- Co3OF5 (space group P-1): r2SCAN+U shifted to the HSE06 gap theoretical onset above band gap 0.15 eV, onset of direct absorption at 10 per μm 2.72 eV, direct absorption at 589 nm 0.00 per μm, efficiency of an ideal solar cell 0.5 μm thick by direct absorption 9.0 %
- Cs2CdSn (space group Cmcm): r2SCAN shifted to the HSE06 gap theoretical onset above band gap 0.38 eV, onset of direct absorption at 10 per μm 1.54 eV, direct absorption at 589 nm 36 per μm, efficiency of an ideal solar cell 0.5 μm thick by direct absorption 17.1 %
- SnS (space group P212121): r2SCAN+rVV10 shifted to the HSE06 gap theoretical onset above band gap 0.17 eV, onset of direct absorption at 10 per μm 2.17 eV, direct absorption at 589 nm 7.5 per μm, efficiency of an ideal solar cell 0.5 μm thick by direct absorption 21.9 %
- Rb3Sr3IO8 (space group R-3m): r2SCAN shifted to the HSE06 gap theoretical onset above band gap 2.17 eV, onset of direct absorption at 10 per μm 5.47 eV, direct absorption at 589 nm 0.87 per μm, efficiency of an ideal solar cell 0.5 μm thick by direct absorption 13.2 %
- Cu2CdSiTeSe3 (space group Cm): r2SCAN shifted to the HSE06 gap theoretical onset above band gap 0.07 eV, onset of direct absorption at 10 per μm 2.49 eV, direct absorption at 589 nm 5.6 per μm, efficiency of an ideal solar cell 0.5 μm thick by direct absorption 30.6 %
- Na2HfSe2S (space group C2/m): r2SCAN shifted to the HSE06 gap theoretical onset above band gap 0.44 eV, onset of direct absorption at 10 per μm 3.05 eV, direct absorption at 589 nm 0.00 per μm, efficiency of an ideal solar cell 0.5 μm thick by direct absorption 5.0 %
- HoHSe (space group P-6m2): r2SCAN shifted to the HSE06 gap (remark: 4f levels left out) theoretical onset above band gap 0.50 eV, onset of direct absorption at 10 per μm 3.77 eV, direct absorption at 589 nm 0.00 per μm, efficiency of an ideal solar cell 0.5 μm thick by direct absorption 6.2 %
- Sr2HoPaBi4 (space group P2/m): r2SCAN+rVV10 shifted to the HSE06 gap (remark: 4f levels left out) theoretical onset above band gap 0.10 eV, onset of direct absorption at 10 per μm 1.06 eV, direct absorption at 589 nm 44 per μm, efficiency of an ideal solar cell 0.5 μm thick by direct absorption 9.9 %
- KNaIrF6 (space group P312): r2SCAN shifted to the HSE06 gap theoretical onset above band gap 0.11 eV, onset of direct absorption at 10 per μm 5.87 eV, direct absorption at 589 nm 0.00 per μm, efficiency of an ideal solar cell 0.5 μm thick by direct absorption 3.5 %
- K5NaP2 (space group P63/mmc): r2SCAN+rVV10 shifted to the HSE06 gap theoretical onset above band gap 0.18 eV, onset of direct absorption at 10 per μm 1.70 eV, direct absorption at 589 nm 26 per μm, efficiency of an ideal solar cell 0.5 μm thick by direct absorption 21.0 %
- RbAgScCl6 (space group C2): r2SCAN+rVV10 shifted to the HSE06 gap theoretical onset above band gap 0.34 eV, onset of direct absorption at 10 per μm 2.47 eV, direct absorption at 589 nm 0.00 per μm, efficiency of an ideal solar cell 0.5 μm thick by direct absorption 13.1 %
- Tl4ErY3S8 (space group R-3m): r2SCAN+rVV10 shifted to the HSE06 gap (remark: 4f levels left out) theoretical onset above band gap 1.33 eV, onset of direct absorption at 10 per μm 3.74 eV, direct absorption at 589 nm 0.00 per μm, efficiency of an ideal solar cell 0.5 μm thick by direct absorption 1.2 %
- SrCaSn2S4 (space group P2/m): r2SCAN+rVV10 shifted to the HSE06 gap theoretical onset above band gap 0.52 eV, onset of direct absorption at 10 per μm 3.08 eV, direct absorption at 589 nm 0.61 per μm, efficiency of an ideal solar cell 0.5 μm thick by direct absorption 16.5 %
- Co2In2O7 (space group I41/amd): r2SCAN+U shifted to the HSE06 gap theoretical onset above band gap 0.29 eV, onset of direct absorption at 10 per μm 2.54 eV, direct absorption at 589 nm 0.70 per μm, efficiency of an ideal solar cell 0.5 μm thick by direct absorption 17.1 %
- Li4Sc3NpSe8 (space group R-3m): r2SCAN shifted to the HSE06 gap theoretical onset above band gap 0.13 eV, onset of direct absorption at 10 per μm 2.21 eV, direct absorption at 589 nm 5.9 per μm, efficiency of an ideal solar cell 0.5 μm thick by direct absorption 27.7 %
- Fr4KP4 (space group Cm): r2SCAN+rVV10 shifted to the HSE06 gap theoretical onset above band gap 0.22 eV, onset of direct absorption at 10 per μm 0.79 eV, direct absorption at 589 nm 9.9 per μm, efficiency of an ideal solar cell 0.5 μm thick by direct absorption 14.3 %